Calculated properties

Formula	Space group	Functional	p-type limit of EF − EV(G0W0) [eV]	n-type pinning energy below the G0W0 conduction band minimum [eV]
LiNbO3-type ZnSnO3	R3c	r2SCAN for the defects, against the other code's G0W0 band edges	2.23	-0.80